{"compound": "Ba2SiTe4", "space_group": "#11", "method": "HSE06 with spin-orbit coupling where it matters, at 300 K", "m*_DOS,h (HSE06) [m₀]": 0.60}
{"compound": "Cd3SbI2Cl", "space_group": "#6", "method": "DFT-HSE06", "m*_DOS,h (HSE06) [m₀]": 0.69, "electron density-of-states effective mass (HSE06) [m₀]": 0.20, "HSE06 hole complexity factor": 2.6, "HSE06 hole effective mass along the lightest direction [m₀]": 0.14, "m_h* in the heaviest direction (HSE06) [m₀]": 3.40, "minimum same-k energy spacing between the topmost valence band and the next near the valence band maximum in HSE06 [eV]": 0.47}
{"compound": "Zn2SnON2", "space_group": "#119", "method": "HSE06 with spin-orbit coupling where it matters, at 300 K", "m*_DOS,h (HSE06) [m₀]": 2.58}
{"compound": "cadmium germanium nitride", "space_group": "#92", "system": "carriers: holes", "method": "DFT-HSE06", "m*_DOS,h (HSE06) [m₀]": 1.81, "assured m*_DOS,h (HSE06) [m₀]": 1.81}